With r²SCAN, we obtain for CaMgC4 [Cmmm] a unit cell volume (12 atoms) of 181.5 Å³ and a volume per atom of 15.12 Å³. With r²SCAN, we obtain for Co2Cu2In2BiSb [Pm] a unit cell volume (8 atoms) of 137.4 Å³. Calculations on BiCu18Sc17O36 [P-3m1] with r2SCANh yield a unit cell volume of 928.1 Å³ and a number of atoms in the cell of 72. Calculations on RbBrF [I4/mmm] with SevenNet-l3i5 (machine-learned potential) yield a unit cell volume of 342.7 Å³ and a number of formula units Z of 4. Calculations on Ru2CoPtSi8 [R3m] with PBEsol yield a unit cell volume (hexagonal axes) of 519.6 Å³, a number of atoms in the cell of 36 and a volume per atom of 14.43 Å³. Calculations on CaInN [P4/nmm] with r2SCAN+D3(BJ) yield a unit cell volume (Z = 2) of 107.7 Å³. With PBEsol, we obtain for Ta2RhAl5 [P4/mmm] a unit cell volume of 123.9 Å³ and a number of atoms in the cell of 8. Calculations on LiSi2 [P-3m1] with MACE-MPA-0 (machine-learned potential) yield a unit cell volume (Z = 1) of 56.61 Å³ and a volume per atom of 18.87 Å³. With LDA, we obtain for AuAlTiSe4 [I-4] a unit cell volume of 328.8 Å³, a number of atoms in the cell of 14 and a volume per atom of 23.48 Å³. With r²SCAN, we obtain for Pd3Se4 [C2/m] a unit cell volume (Z = 2) of 276.0 Å³. Calculations on CaMnZnP2 [P2/m] with r²SCAN yield a unit cell volume (Z = 2) of 191.8 Å³. Calculations on Mo4SSeTe6 [Pm] with rev-vdW-DF2 yield a unit cell volume (12 atoms) of 286.5 Å³. With r²SCAN, we obtain for Ir2Cu3 [R-3m] a unit cell volume (hexagonal axes) of 192.9 Å³, a number of formula units Z of 3 and a volume per atom of 12.86 Å³. With r²SCAN, we obtain for MoSi2C3 [P3m1] a unit cell volume (6 atoms) of 67.07 Å³. With r2SCAN50, we obtain for tetragonal BaPbO3 [I4/mcm] a unit cell volume of 296.9 Å³ and a number of atoms in the cell of 20. Calculations on Au4MnSe4 [I-42m] with r²SCAN yield a unit cell volume of 427.8 Å³ and a number of formula units Z of 2. With r2SCAN+D3(BJ)-ATM, we obtain for C4H4As8 [P21/c] a unit cell volume of 578.4 Å³, a number of formula units Z of 2 and a volume per atom of 18.08 Å³. With r2SCAN+D3(BJ), we obtain for InSbS [C2/m] a unit cell volume (Z = 4) of 354.7 Å³ and a volume per atom of 29.56 Å³. Calculations on In4As2Se3 [P1] with r²SCAN yield a unit cell volume of 263.1 Å³ and a number of atoms in the cell of 9. Calculations on Hf [Fm-3m] with PET-OMAD-S (machine-learned potential) yield a unit cell volume (4 atoms) of 86.55 Å³. Calculations on Mg4Ce2PtCu [Amm2] with PET-OMat-S (machine-learned potential) yield a unit cell volume of 361.2 Å³, a number of atoms in the cell of 16 and a volume per atom of 22.58 Å³. With r2SCANh, we obtain for NiCd4Zn3Sn8Sb16 [I-4] a unit cell volume (Z = 2) of 2076 Å³ and a volume per atom of 32.44 Å³. With r²SCAN, we obtain for LiNpF6 [Fm-3m] a unit cell volume of 544.3 Å³ and a number of atoms in the cell of 32. With r2SCAN+rVV10, we obtain for IrZn2Sb [Cm] a unit cell volume (Z = 40) of 2746 Å³ and a volume per atom of 17.16 Å³.